Calculated properties

compound	space group	system	functional	remark	theoretical band gap [eV]	observed
Ti5ON4	Immm	-	HSE06	-	0.00	-
C7H6N2S8	C2	-	LDA	doubtful: a missing or small moment may come from starting with too little spin, or none	0.00	-
Nb4TiMo3	P4/mmm	-	HISS	-	0.00	-
Hf3Pt2SSe9	P3m1	+1% uniaxial strain along [1-100], other dimensions held	rev-vdW-DF2	-	0.23	-
PtSe2	R-3m	-	DD-r²SCANH with spin-orbit coupling	-	0.80	PtSe2 (1T, P-3m1): band gap = 0.62 eV (film, bilayer, scanning tunneling spectroscopy)
BaMg2S3	C2/m	-	HSE06	-	2.91	-
SbGaO2Se	P4mm	+0.75% biaxial strain in the (001) plane	HSE06	-	1.46	-
anti-Ruddlesden-Popper Ba4Sb2O	I4/mmm	-	HSE06	-	1.19	-